First-principles data

With r²SCAN, we obtain for YSb3O9 [P21/m, monoclinic] a 50 K vibrational entropy of 9 J/(mol K), a 100 K vibrational entropy of 46 J/(mol K), a 200 K vibrational entropy of 139 J/(mol K), a 298 K vibrational entropy of 224 J/(mol K), a 600 K vibrational entropy of 412 J/(mol K) and a 1000 K vibrational entropy of 569 J/(mol K).

Calculations on FeNiSi2 [Cm, monoclinic] with r²SCAN yield an energy above hull (E_hull) of 71 meV atom⁻¹, a cohesion energy of 4.98 eV/atom, a DOS at the Fermi level of 0.14 per eV per atom, a γ_band of 1.28 mJ/(mol K²) and a ρ of 6.52 g/cm3.

Calculations on TaNi [P4/nmm, tetragonal] with PBEsol+DMFT yield an electronic specific heat coefficient of 2.866 mJ/(mol K²).

Calculations on FeSn with r²SCAN yield a relative volume change upon formation from the pure elements of -6.70 %, a formation enthalpy of 1.186 kJ/mol and a signed distance to the convex hull of competing phases (negative if stable) of 1.18 kJ/mol.